First-principles data

compound; space group; case; method; defect's donor level, below the conduction-band bottom [eV]; defect's acceptor level, above the valence-band top [eV]; defect's deepest level, from the nearer band edge [eV]
Al2SbAs; I-42d; Ti on Al's site; r²SCAN+rVV10, against HSE06's band edges; 1.18; 1.38; 0.65